Compound & Symmetry & Functional & Remark & Result \\
\hline
CdSrGe & P-6m2, #187 & PBEsol & - & conventional cell volume 80.87 Å³; number of atoms in the cell 3 \\
ZnBeSi2As4 & I-42m, #121 & r2SCAN & - & volume of the unit cell 321.3 Å³; number of atoms in the cell 16 \\
Rh5CrMg2B2 & P4/mbm, #127 & r2SCAN & - & volume of the conventional unit cell (20 atoms) 256.0 Å³; volume per atom 12.80 Å³ \\
Cd2SiTe4 & I-4, #82 & r2SCAN+rVV10 & - & cell volume V (14 atoms) 451.8 Å³; volume per atom 32.27 Å³ \\
Ti2CoGa & F-43m & LDA & - & unit-cell volume (16 atoms) 211.1 Å³ \\
CrLi2O3 & R-3c, #167 & r2SCAN+U & - & conventional cell volume (hexagonal axes) 281.5 Å³; number of atoms in the cell 36; volume per atom 7.820 Å³ \\
GaAl2As3 & P3m1, #156 & LDA & - & unit cell volume (Z = 1) 133.7 Å³; volume per atom 22.29 Å³ \\
PtMnSe4 & C2/m, #12 & r2SCAN+rVV10 & not the ground state & cell volume V (12 atoms) 254.5 Å³ \\